We ran SOGGA on CaMgZn2Al (I-4m2) (+1.5% biaxial strain in the (001) plane) and found that its frequency of the lowest Γ-point optical mode (negative values denote imaginary frequencies) is 105.3 cm^-1.